- Au₂GeTe₃ (Cmc2₁): r²SCAN+rVV10 states at the Fermi level per eV per atom of its element (Au 5d) 0.018, states at the Fermi level per eV per atom of its element (Ge 4s) 0.032, states at the Fermi level per eV per atom of its element (Ge 4p) 0.016, states at the Fermi level per eV per atom of its element (Te 5s) 0.002, states at the Fermi level per eV per atom of its element (Te 5p) 0.053
- (102) Gd2S3-type yttria surface (Pnma), Y termination above O, O, Y and 2 O, from the bulk band edges: r2SCAN surface ionization energy 4.77 eV
- wurtzite GaN (P63mc), In on Ga's site next to interstitial F: r2SCAN (remark: In_Ga–F_i(+1) is lower with its parts further apart; In_Ga–F_i can rearrange into a lower defect; the host may rearrange around In_Ga–F_i(+1)) transition level above valence band (+1/-1) -0.07 eV
- Ca5(PO4)3F (P63/m): r2SCAN density 3.21 g/cm³, energy above competing phases -40 meV/atom, cohesive energy 5.90 eV/atom [lab value: density 3.18 g/cm³ (fluorapatite)]
- RbHoP₄O₁₂ (P2₁/c): r2SCAN electrons per atom (filled shells, Rb 4p) 6.0, band centre from the valence band top (filled shells, Rb 4p) -8.05 eV, electrons per atom (filled shells, Ho 5d) 1.1, band centre from the valence band top (filled shells, Ho 5d) -3.47 eV, electrons per atom (filled shells, P 3p) 1.1, band centre from the valence band top (filled shells, P 3p) -5.42 eV
- Ta₃W (Cmcm): r2SCAN colour CIELAB (L*) 73, colour CIELAB (a*) 1, colour CIELAB (b*) -1, colour CIELAB (C*) 2
- ZrWSe2Te2 (P-3m1): HSE06 (remark: doubtful: it includes the strain energy of another functional's geometry) formation energy -0.52 eV per atom
- (001) Ti₄GeSi₇ surface (P1̄), 2 Ti termination above 2 Si and GeSi: r2SCAN work function 3.41 eV
- ZrRhCu2 (I4/mmm): r2SCAN electron phonon coupling lambda 0.25, three lowest branches share of lambda 57 %, superconducting temperature 0.00 K, superconducting temperature anisotropic 0.00 K, Sommerfeld coefficient with phonon enhancement 4.0 mJ/(K² mol of formula units), states of both spins at Fermi level 0.34 per eV per atom
- FeTe₆O₁₃ (P1̄): HSE06 electronic permittivity 4.65, refractive index 2.16, birefringence 0.124, reflectance below the gap 0.134, electronic polarisability 38.1 Å³ per formula unit
- Ag₂MgSnS₄ (I4̄), electron transport: HSE06 + spin-orbit coupling Seebeck coefficient at 600 K (doping 1e+18 per cm³) -394 μV/K, Seebeck coefficient at 600 K (doping 1e+19 per cm³) -205 μV/K, Seebeck coefficient at 600 K (doping 1e+20 per cm³) -69 μV/K
- CsH₂I (Pmmn): r2SCAN longest distance from Cs to its first shell of neighbours 4.254 Å
- Ca₂RhAgN (P4/mmm): rSCAN computed band gap 0.00 eV
- Ba₃OTe₂ (P4/nmm), wavelength: 248, thickness: 2000, diameter: 80, bias: 5, gap: HSE06, bands: semilocal: AMSET (on r²SCAN's bands) mobility of electrons in the photodiode 16.2 cm²/(V s), mobility of holes in the photodiode 1.0 cm²/(V s)
- beta-silicon nitride, Mg substitutional on Si neighboring a P substitutional on Si: r2SCAN metastable transition level above valence band (-1/-2) 4.96 eV, metastable transition level above valence band (-2/-3) 3.61 eV
- K₄Ta₃NbO₁₂ (Im3̄m): r2SCAN formation energy -2.89 eV per atom
- Ag2HgGeSe3S (Cm): HSE06 computed band gap 0.83 eV
- Hg₂Cd₄S₃Se₃ (P3m1), at 1 GPa: HSE06 volume 26.9 Å³ per atom
- RbVCl₃ (P6₃/mmc), at 300 K: r²SCAN+U+rVV10 frequency below which heat is carried in 100 nm grains (50%) 128 cm-1, frequency below which heat is carried in 100 nm grains (90%) 274 cm-1
- B19 TiPd (Pmma): vdW-DF2 formation energy -0.49 eV per atom
- Li₂SrCu₂As₂ (R3̄m): HSE06 computed band gap 0.00 eV
- (110) Au₅AgZn₄ surface (P4/mmm), 8.6 Å film: LDA work function 4.76 eV
- InAl₂N₃ (Imm2): r2SCAN lowest optical phonon at the zone centre (negative if imaginary) 169.2 cm⁻¹, mean lattice thermal conductivity at 300 K 84.67 W/(m K), mean lattice thermal conductivity at 300 K with a single isotope of each element 85.09 W/(m K)
- Zr₅Pb₃As (P6₃/mcm): r2SCAN volume 22.2 Å³ per atom